First-principles data

BaSrNi2Sn2 in Cm (+1.5% biaxial strain in the (001) plane) was studied in r²SCAN (remark: doubtful), where its shortest distance from Ba to its first shell of neighbours equals 2.980 Å and its longest distance from Ba to its first shell of neighbours equals 2.980 Å.